## monoclinic Ba2HgO2Br2 in C2/m, #12
r2SCAN meta-GGA results
conventional cell volume (Z = 2): 372.5 Å³
volume per atom: 26.61 Å³

## CaTiIr2Ge in I-4m2
r2SCAN meta-GGA results
cell volume (Z = 2): 184.8 Å³

## triclinic V2O5 in P-1, #2
HSE06 hybrid DFT results
remark: doubtful: it relaxed to a cell whose proportions differ from the given one's by over 8%
volume of the unit cell: 197.7 Å³
number of formula units Z: 2

## orthorhombic Ru2P2Se in Cmc2_1, #36
r2SCAN+rVV10 results
unit cell volume: 312.0 Å³
number of atoms in the cell: 20
volume per atom: 15.60 Å³

## tetragonal Y3Ir2Ga in P4/mmm, #123
r2SCAN meta-GGA results
volume of the conventional unit cell (Z = 1): 125.3 Å³

## AlGa2Sb3 in Imm2
DFT (PBE) results
unit cell volume: 360.8 Å³
number of formula units Z: 2

## rhombohedral CaZr2N2 in R-3m, #166
r2SCAN meta-GGA results
conventional cell volume (hexagonal axes, 15 atoms): 236.0 Å³

## cubic Pb3SiO in Pm-3m, #221
SCAN+rVV10 results
cell volume V: 120.2 Å³
number of formula units Z: 1

## orthorhombic Sc2InTe4 in Cmcm, #63
r2SCAN+rVV10 results
unit cell volume (Z = 4): 819.8 Å³
volume per atom: 29.28 Å³

## AlB2-type WB2 in P6/mmm
DFT-LDA results
volume of the conventional unit cell (3 atoms): 25.47 Å³

## orthorhombic FePd3B4 in Pmm2, #25
DFT (PBEsol) results
volume of the unit cell: 76.31 Å³
number of atoms in the cell: 8

## tetragonal BaAg2Ge2 in I4/mmm, #139
r2SCAN meta-GGA results
conventional cell volume (Z = 2): 229.9 Å³